Simulation summary

| Compound | Symmetry | Functional | Density [g/cm³] | Cohesive energy [eV/atom] | States at Fermi level [per eV per atom] |
|---|---|---|---|---|---|
| Li3Tc3Ir4Ag2 | P-6m2 | r²SCAN | 12.41 | 4.98 | 0.62 |